Calculated properties

[LDA] As1 Cd2 Rb1 Se1 (I-4m2, #119): unit cell volume = 318.5 Å³, number of atoms in the cell = 10
[rev-vdW-DF2] ordered ZrSe1.5Te0.5 (Cc, #9): unit cell volume = 658.9 Å³, number of atoms in the cell = 24